DFT results

Compound  Symmetry  Theory  Calculated onset above band gap [eV]  Onset of direct absorption at 10 per μm [eV]  Direct absorption at 589 nm [per μm]  Efficiency of an ideal solar cell 0.5 μm thick by direct absorption [%]
triclinic TiFeF6  P-1  r2SCAN+U shifted to the HSE06 gap  0.03  2.41  0.00  7.7
monoclinic ScYTl2Te4  P2/m  r2SCAN+rVV10 shifted to the HSE06 gap  1.19  2.34  2.3  6.9